First-principles data

Q: What does PET-OMat-S (machine-learned potential) give for AlAuFeTa [F$\bar{4}$3m] (remark: not the ground state)?
A: The volume of the unit cell is 249.2 Å³ and the number of formula units Z is 4.